First-principles data

| formula | symmetry | case | theory | remark | net μ_spin per cell [μB] | highest spin magnetic moment among all atomic sites [μB] |
|---|---|---|---|---|---|---|
| ordered CdS₀.₂Te₀.₈ | Cm, monoclinic | point defect Bi_Te (site 1 of 4), 1 in 12 | r²SCAN | doubtful: the moment doesn't fit the electron count, so bands are partly filled on this k-mesh | 0.556 | 0.145 |
| ordered In₀.₂Ga₀.₆Al₀.₂P | R3m, rhombohedral | neutral point defect V_P (site 3 of 5), 40-atom cell | PBEsol | doubtful: the moment doesn't fit the electron count, so bands are partly filled on this k-mesh | 0.864 | 0.048 |
| Li2WO4 | Fd-3m | Ta substituting for W, 1 in 4 | PBE+U | - | 1 | 0.165 |
| RbVF3 | Pm-3m | W substituting for V, 1 in 8 | r²SCAN | - | 0.926 | 2.677 |